Calculated properties

Task: estimate the DFT (PBE) result for CoAl3 (space group No. 166).
Answer: volume of the unit cell (hexagonal axes, Z = 3) 172.6 Å³

Task: estimate the DFT (PBEsol) result for PtSe (space group No. 84).
Answer: volume of the unit cell (16 atoms) 311.3 Å³

Q: What does PET-MAD-S 1.6 (machine-learned potential) give for InGaB2As4 (space group No. 38)?
A: The volume of the unit cell is 306.4 Å³ and the number of atoms in the cell is 16.

Task: estimate the DFT (PBEsol) result for FrTl2NbS4 (space group No. 121).
Answer: volume of the unit cell (Z = 2) 493.4 Å³ and volume per atom 30.84 Å³